Calculated properties

When the (110) surface of V3GaC [Cmcm] (5.7 Å film) is calculated with HSE12 (remark: doubtful: it includes the strain energy of another functional's geometry), the surface energy is 2.99 J/m2.

When the (0001) surface of KZnP [P63/mmc] is calculated with DFT (r2SCAN) (remark: may be polar), the surface energy is 0.93 J/m2.

We ran DFT (PBEsol) on a (110)-oriented Fe2 Pd1 Ti3 surface [P4/mmm, no. 123] (film 8.1 angstroms in thickness) and found that its surface energy is 2.34 J/m2.

When the (010) surface of CsRbPb2Bi2 [Imm2] (10.5 Å film) is calculated with N12 (remark: doubtful: it includes the strain energy of another functional's geometry), the surface energy is 0.13 J/m2.

We ran DFT (r2SCAN) on a (110)-oriented Au2 Mg1 Y1 surface [Fm-3m, no. 225] (terminated by Au2 Mg1 Y1 over Au2 Mg1 Y1) and found that its surface energy is 1.05 J/m2.

When the (210) surface of ScRh2In [Fm-3m] is calculated with DFT (r2SCAN), the surface energy is 1.90 J/m2.

We ran DFT (r2SCAN) on a (021)-oriented Al1 Nb1 O3 surface [Pmn2<sub>1</sub>, no. 31] (remark: may be polar) and found that its surface energy is 1.78 J/m2.

When the (111) surface of TaRuPd2 [P4/mmm] (ending in TaRuPd2 over TaRuPd2) is calculated with DFT (r2SCAN), the surface energy is 2.21 J/m2.

When a (02-21)-oriented C<sub>8</sub>H<sub>2</sub>Mn<sub>2</sub>O<sub>6</sub> surface [R-3, no. 148] (terminated by a half-occupied layer of O over O, a half-occupied layer of O, C, H, Mn, HO, Mn, HC, O, C, C<sub>2</sub>O<sub>2</sub>, 2 C, MnC, C, O, CO, 2 C, 2 C, CO, O, C, MnC, 2 C, C<sub>2</sub>O<sub>2</sub>, C, O, HC, Mn, HO, Mn, H, C, 2 O, O, O, 2 O and C) is calculated with r2SCAN+rVV10, the surface energy is 0.29 J/m2.

We ran DFT (r2SCAN) on the (210) surface of elpasolite Rb2NaYF6 [Fm-3m] and found that its surface energy is 0.45 J/m2.

We ran r2SCAN+rVV10 on the (110) surface of Y2CuGe3 [Fmmm] and found that its surface energy is 1.14 J/m2.

We ran RPBE on a (110)-oriented Bi1 In3 Se2 surface [I4/mmm, no. 139] and found that its surface energy is 0.07 J/m2.

When the (100) surface of Ca5In2N4 [Cmce] (ending in Ca5In2N4 over Ca5In2N4) is calculated with DFT (r2SCAN), the surface energy is 0.68 J/m2.

When a (0001)-oriented Ga1 In1 O7 Zn4 surface [P6<sub>3</sub>/mmc, no. 194] (terminated by a half-occupied layer of GaO over O) is calculated with DFT (r2SCAN), the surface energy is 1.68 J/m2.

When a (011)-oriented Ni2 Tb2 Zn1 surface [Immm, no. 71] (terminated by a half-occupied layer of Zn over Ni) is calculated with DFT (r2SCAN), the surface energy is 1.34 J/m2.

When a (11-20)-oriented Pt1 U1 surface [R-3m, no. 166] (film 7.1 angstroms in thickness) is calculated with DFT (PBEsol), the surface energy is 1.89 J/m2.

We ran DFT (r2SCAN) on a (11-20)-oriented Al1 N1 Si1 Ti1 surface [P6<sub>3</sub>mc, no. 186] (film 7.1 angstroms in thickness) (remark: doubtful: the cells may differ in a second way, such as a distortion that only some of them made, so their differences needn't come from the stated change) and found that its surface energy is 0.70 J/m2.

We ran DFT (r2SCAN) on a (221)-oriented As1 Cd1 P1 Si1 surface [Cc, no. 9] and found that its surface energy is 0.74 J/m2.

We ran MACE-MPA-0 (machine-learned potential) on the (110) surface of CrRu2Zn [P4/mmm] (6.1 Å film) and found that its surface energy is 2.22 J/m2.

We ran hybrid DFT (HSE06) on a (100)-oriented As2 Pd1 Zr1 surface [P4/nmm, no. 129] (film 5.8 angstroms in thickness) (remark: doubtful: it includes the strain energy of another functional's geometry) and found that its surface energy is 1.36 J/m2.

When the (110) surface of Ca3MgIn [Cmcm] (ending in Ca over Mg, Ca and In) is calculated with DFT (r2SCAN), the surface energy is 0.71 J/m2.

We ran DFT (r2SCAN) on a (10-10)-oriented Al9 Ni3 Y1 surface [R32, no. 155] (terminated by Al over Y<sub>2</sub>Ni<sub>6</sub>Al<sub>16</sub>) and found that its surface energy is 1.61 J/m2.

When a (113)-oriented Au1 Mg6 surface [Cmcm, no. 63] is calculated with DFT (r2SCAN), the surface energy is 0.85 J/m2.

When a (001)-oriented Bi2 O2 Se1 surface [I4/mmm, no. 139] is calculated with r2SCAN+rVV10 (remark: may be polar), the surface energy is 1.68 J/m2.

When a (111)-oriented CrB-type NbB surface [Cmcm, no. 63] is calculated with r2SCAN+rVV10, the surface energy is 3.45 J/m2.

We ran r2SCAN-L on a (110)-oriented Al1 Ir2 Zn1 surface [Fm-3m, no. 225] (film 10.6 angstroms in thickness) (remark: doubtful: it includes the strain energy of another functional's geometry) and found that its surface energy is 2.04 J/m2.

When a (210)-oriented B2 Nb2 Rh1 surface [P4/mnc, no. 128] is calculated with DFT (r2SCAN), the surface energy is 2.77 J/m2.

When a (001)-oriented Magnéli phase V<sub>9</sub>O<sub>17</sub> surface (terminated by O over V<sub>2</sub>O, O and O) is calculated with DFT (r2SCAN), the surface energy is 1.22 J/m2.

When a (110)-oriented Cr1 F6 Na1 Rb2 surface [Fm-3m, no. 225] (film 8.9 angstroms in thickness) is calculated with DFT (r2SCAN), the surface energy is 0.54 J/m2.

We ran DFT (r2SCAN) on a (001)-oriented Pd2 Sc1 Zn2 surface [C2/m, no. 12] (terminated by Zn over Pd) and found that its surface energy is 1.32 J/m2.

When the (10-10) surface of Nb3Mn7FeIn [P3m1] is calculated with DFT (r2SCAN), the surface energy is 1.98 J/m2.

When a (100)-oriented Ge3 Nb1 Si1 Ti1 surface [C2, no. 5] (film 6.4 angstroms in thickness) is calculated with DFT (r2SCAN), the surface energy is 1.66 J/m2.